Calculated properties

Compound	Symmetry	Theory	Average static dielectric constant	Average polar optical phonon energy ħω_po [meV]	Average phonon energy [meV]
ZnIr2S4	No. 227	r²SCAN	11.7	23	31
BeGeAsP	No. 24	r²SCAN	11.5	43	37
orthorhombic MgGeN2	-	r²SCAN	8.6	94	55